compound	space group	method	remark	ΔH<sub>mix</sub> relative to BeO<sub>2</sub> (Pa-3) and BeSe<sub>2</sub> (Pa-3) [meV atom⁻¹]
BeSeO	P213	r2SCAN	doubtful: the cell and its end members may not have kept one structure	208.8